First-principles data

We ran r2SCAN+rVV10 with HSE06 band edges on Cl replacing O (ClO) in tetragonal WOF₄ in I4, #79 (remark: further charges may be stable) and found that its ZPL (h⁺ capture at q = 0) is 3.58 eV, its structural relaxation energy after a defect of charge 0 captures a hole is 0.73 eV, its avg. phonon energy (h⁺ capture at q = 0) is 93 meV, its HR factor S, lower limit (h⁺ capture, charge state 0) is 7.9, its classical NMP hole-capture barrier (initial charge state 0) is 2.75 eV and its emission peak energy for radiative hole capture in charge state 0 is 2.84 eV.
We ran r2SCAN with HSE06 band edges on a F interstitial (Fᵢ) in rutile MgF₂ in P4₂/mnm, #136 and found that its ZPL energy for electron capture by the 0 charge state is 6.31 eV, its Franck–Condon shift for electron capture at charge 0 is 2.55 eV, its emission maximum assuming radiative electron capture by a center of charge 0 is 3.76 eV and its photoluminescence linewidth at 300 K for recombination of a conduction-band electron with the defect in charge state 0 is 1.04 eV.
When Pb replacing Bi (PbBi) in alpha-Bi₂Mo₃O₁₂ (Wyckoff 4e, x = 0.09, y = 0.13, z = 0.42) is calculated with r2SCAN with HSE06 band edges (remark: further charges may be stable), the ZPL energy for electron capture by the 0 charge state is 2.83 eV, the Franck–Condon shift for electron capture at charge 0 is 0.55 eV, the mean phonon energy ħω for electron capture at q = 0 is 70 meV, the lower bound on the electron–phonon coupling strength (Huang–Rhys S) for electron capture at defect charge 0 is 8.0, the configuration-coordinate crossing-point barrier for electron capture by the 0 charge state is 2.33 eV and the emission maximum assuming radiative electron capture by a center of charge 0 is 2.27 eV.
When a Bi monovacancy (VBi) in guanajuatite (Bi₂Se₃) (4c (0.01, 0.25, 0.17)) is calculated with r2SCAN+rVV10 with HSE06 band edges, the ZPL (h⁺ capture at q = +2) is 0.81 eV and the classical NMP hole-capture barrier (initial charge state +2) is 0.02 eV.